Calculated properties

PBEsol gives Fe2Pd3Ni (space group C2/m) (remark: another spin order may be lower) a net moment per formula unit of 7.69 μB.
r2SCAN gives hexagonal Sn2Si (space group P6_3/mcm, hexagonal) a net magnetic moment of 0.00 μB/formula unit.
LDA gives FeCo3 (space group Pmm2) (remark: another spin order may be lower) a total spin moment per formula unit of 6.70 μB.
r2SCAN predicts that orthorhombic Sc12Ru4InGa (space group Immm, orthorhombic) has a magnetic moment per formula unit of 0.00 μB.
HSE06+D3 predicts that MoPt2-type VPt2 (remark: in its own antiferromagnetic order) has a net moment of 0.00 μB/formula unit.
r2SCAN predicts that rhombohedral Ti2ON (space group R-3m, rhombohedral) has a magnetic moment of 0.00 μB/formula unit.
LDA predicts that hexagonal MnNiGa (space group P6_3/mmc, hexagonal) has a magnetic moment of 2.88 μB/formula unit.
r2SCAN gives monoclinic AlReO4 (space group P2/c, monoclinic) a M_tot per f.u. of 0.00 μB.
HSE06 gives LuYO2(O2) (space group Cm) a total magnetic moment of 0.00 μB per formula unit.
AM05 predicts that tetragonal K2NiBr4 (space group I4/mmm, tetragonal) has a net moment per formula unit of 0.35 μB.
r²SCAN+rVV10 predicts that MgBe13 (space group Fm-3c) has a net moment of 0.00 μB/formula unit.
rev-vdW-DF2 predicts that α-HfNI has a total spin moment of 0.00 μB per formula unit.
r2SCAN predicts that triclinic MgIn14TcO24 (space group P-1, triclinic) (remark: the magnetic order is undecided) has a magnetic moment of 3.00 μB/formula unit.
SOGGA predicts that orthorhombic Fe3CoNi (space group Cmcm, orthorhombic) (remark: another spin order may be lower) has a magnetic moment per formula unit of 9.72 μB.
vdW-DF2 gives RbNaMnF5 (space group Pmmm) (remark: another spin order may be lower) a magnetic moment per formula unit of 4.0 μB.
r2SCAN predicts that BaEu2Si3O10 (space group P21/m) has a net magnetic moment of 12.0 μB/formula unit.
r²SCAN+rVV10 predicts that Ba2Zn2TiN4 (space group P42/mcm) has a total spin moment of 0.00 μB per formula unit.
rev-vdW-DF2 predicts that rhombohedral BaCu4As2 (space group R-3m, rhombohedral) has a total spin moment of 0.00 μB/formula unit.
r2SCAN predicts that Cs2Pd3H2 (space group R-3m) has a total spin moment of 0.00 μB/formula unit.
rev-vdW-DF2 predicts that MgTlAs (space group R-3m) has a M_tot of 0.00 μB per formula unit.
r²SCAN+rVV10 predicts that monoclinic Co4S15 (space group Pm, monoclinic) has a total spin moment of 0.00 μB per formula unit.
PBE0 predicts that CrF3 (space group R-3c) has a M_tot of 0.00 μB per formula unit.
TASK gives Cs2Rb2RhO4 (space group Cm) (remark: another spin order may be lower) a M_tot of 3.00 μB per formula unit.
r2SCAN predicts that cubic Ti3MnC3N (space group Pm-3m, cubic) has a magnetic moment per formula unit of 2.98 μB.
r2SCAN gives tetragonal MoPd7 (space group I4/mmm, tetragonal) a magnetic moment per formula unit of 0.00 μB.
PBE gives tetragonal La2Ge (space group I4/mcm, tetragonal) a net moment of 1.03 μB/formula unit.
PBEsol gives rhombohedral Co3Ni4 (space group R3, rhombohedral) (remark: another spin order may be lower) a total magnetic moment of 7.28 μB per formula unit.
r²SCAN+rVV10 gives trigonal ScAlSiTe (space group P-3m1, trigonal) a net moment of 0.00 μB/formula unit.
r2SCAN predicts that tetragonal LiSr2NiN2 (space group P4_2/mnm, tetragonal) (remark: the magnetic order is undecided) has a magnetic moment of 0.00 μB per formula unit.
RS-DDH gives monoclinic MnNb2O6 (space group C2/m, monoclinic) (remark: other calculations of this phase find no net moment) a M_tot of 5.00 μB per formula unit.
r2SCAN gives tetragonal Ba2YFe3O8 (space group P4/mmm, tetragonal) (remark: other calculations of this phase find no net moment) a magnetic moment of 14.44 μB per formula unit.
PBEsol predicts that tetragonal PaBr4 (space group I4_1/amd, tetragonal) (remark: other calculations of this phase find no net moment) has a net moment of 1.0 μB/formula unit.